First-principles data

PET-OMat-S (machine-learned potential) run on cubic strontium chloride, +3% (001) biaxial strain finished: lowest Γ-point phonon frequency excluding acoustic modes (imaginary reported as negative) = 108.4 cm^-1
DFT-PBE run on D022 VAl3 [I4/mmm], -2.4% uniaxial strain along [110] finished: lowest Γ-point phonon frequency excluding acoustic modes (imaginary reported as negative) = 217.4 cm^-1